{"formula": "CdZn2SSe2", "sg": "Cm", "xc": "PET-OMAD-S (machine-learned potential)", "unit cell volume [Å³]": 275.7, "number of atoms in the cell": 12}
{"formula": "Mg2CuGaS4", "sg": "I-42m, #121", "xc": "r2SCAN", "unit-cell volume (Z = 2) [Å³]": 328.8, "volume per atom [Å³]": 20.55}
{"formula": "PtCuAl", "sg": "Imm2, #44", "xc": "LDA", "volume of the conventional unit cell (Z = 2) [Å³]": 78.41}
{"formula": "CsK2Ag2H4I4F5", "sg": "P-42m, #111", "xc": "r2SCAN", "unit-cell volume (Z = 2) [Å³]": 863.3, "volume per atom [Å³]": 23.98}
{"formula": "Ni2AuCuSn4", "sg": "P-31m, #162", "xc": "r2SCAN", "cell volume [Å³]": 448.9, "number of formula units Z": 3}
{"formula": "InRhS2", "sg": "R3m, #160", "xc": "PBE", "unit cell volume (hexagonal axes) [Å³]": 239.8, "number of atoms in the cell": 12, "volume per atom [Å³]": 19.98}
{"formula": "CaLaBi2O6", "sg": "Fm-3m, #225", "xc": "MACE-MPA-0 (machine-learned potential)", "cell volume V (Z = 4) [Å³]": 676.0}
{"formula": "Mg5Ag4Zn", "sg": "P4/mmm, #123", "xc": "PBEsol", "conventional cell volume [Å³]": 176.1, "number of formula units Z": 1}
{"formula": "Rb2Cd5As4", "sg": "Cmcm", "xc": "r2SCAN", "volume of the unit cell [Å³]": 1201, "number of atoms in the cell": 44}
{"formula": "lead metagermanate (PbGeO3)", "sg": "Pm-3m, #221", "xc": "SevenNet-0+D3(BJ) (machine-learned potential)", "volume of the unit cell (5 atoms) [Å³]": 57.88}
{"formula": "Ag3Al2GaS6", "sg": "P31m, #157", "xc": "PBEsol", "volume of the unit cell (12 atoms) [Å³]": 216.5}
{"formula": "zinc-blende gallium antimonide", "sg": "F-43m, #216", "xc": "r2SCAN+SOC", "unit cell volume [Å³]": 230.6, "number of formula units Z": 4, "volume per atom [Å³]": 28.82}